First-principles data

InAsSe (space group Pbam), temperature: 300, grain: 20; Boltzmann equation in r²SCAN+rVV10; mean lattice thermal conductivity at 300 K by the Boltzmann equation in r2SCAN 4.27 W/(m K); lattice thermal conductivity in its worst direction at 300 K by the Boltzmann equation in r2SCAN 0.76 W/(m K); ratio of the best direction's lattice thermal conductivity to the worst's at 300 K by the Boltzmann equation in r2SCAN 13.96; mean width of the phonons, as a share of their frequency, at 300 K by the Boltzmann equation in r2SCAN 0.78 %; share of the lattice thermal conductivity that is tunnelling between modes at 300 K by the Boltzmann equation in r2SCAN 1.50 %; mean lattice thermal conductivity in r2SCAN with dispersion forces at 300 K in grains of 20 nm 1.56 W/(m K)
yttrium scandate (space group Ibca), F_O defect, site 16f at 0.11 0.15 0.87; r²SCAN with HSE06 band edges; unpaired electrons (charge +1) 0.00; unpaired electrons (charge 0) 1; unpaired electrons (charge -1) 0.00
junction between InxGa1−xSb (x = 0.125) and GaSb, (001) orientation, at the in-plane lattice constant of InAs0.6875P0.3125; HSE06 + spin-orbit coupling; electron barrier from the first layer into the second 0.109 eV; hole barrier from the first layer into the second 0.051 eV; theoretical first layer's gap 0.501 eV; theoretical second layer's gap 0.662 eV
Rh2Sr5 (space group C2/c); r²SCAN; volume 34.2 Å³ per atom
Ga3Au4Ca2Sb (space group P-4m2), 121Sb Mössbauer spectrum; r²SCAN; isomer shift against InSb (Sb) -0.95 mm/s; quadrupole coupling (Sb) 3.26 mm/s; field gradient Vzz (Sb) -7.43 ×10²¹ V/m²; field gradient's asymmetry (Sb) 0.00
Zn4Cu3Ni2 (space group C2/m); r²SCAN; width of hyperbolic range 0.00 eV; mean interband ε2 from 800 to 2500 nm 29
GdAu (space group Cmcm); r²SCAN; states at the Fermi level 0.62 per eV per atom
PbOsBe (space group I4mm); N12; bulk modulus 141 GPa
BiGaPt2Zr2 (space group I-42d), V_Bi defect; r²SCAN with HSE06 band edges (remark: further charges may be stable); unpaired electrons (charge +1) 0.00; unpaired electrons (charge 0) 1; unpaired electrons (charge -3) 2
junction between Ge and AlAs1−xSbx (x = 0.125), (110) orientation, at the in-plane lattice constant of GaAs; HSE06 + spin-orbit coupling; hole barrier from the first layer into the second 0.952 eV; theoretical first layer's gap 0.711 eV; theoretical second layer's gap 1.599 eV
aluminium niobate (space group P2/c); r²SCAN; shear modulus 94.6 GPa; Young's modulus 248 GPa; Poisson ratio 0.31; density 5.07 g/cm³; hydrostatic bulk modulus 211 GPa; universal anisotropy index 0.58
GaSb(110) on top of tetragonal HfO2(100); r²SCAN+rVV10; work of separation 0.843 J/m²; shortest distance across 1.83 Å; interface dipole 1.41 eV
InCd2TlCl6 (space group C2/c); r²SCAN+rVV10; volume 28.0 Å³ per atom
Sc4SrSi5O17 (space group P21/m); r²SCAN+rVV10; bulk modulus 140 GPa
SiCN:H glass (30 at.% Si, 34 at.% C, 19 at.% N and 17 at.% H, mass density 2.119 g cm⁻³); r²SCAN+rVV10 (remark: a learned potential made the glass; this method failed its lab check; its conductivities tend to be low); Allen-Feldman thermal conductivity at 300 K 0.822 W/(m K); thermal diffusivity at 300 K 0.472 mm²/s
a-Ga0.7Zr0.3O1.65 on a 4H-SiC substrate; r²SCAN with hybrid band edges (remark: a learned potential made the glass); hole barrier 2.327 eV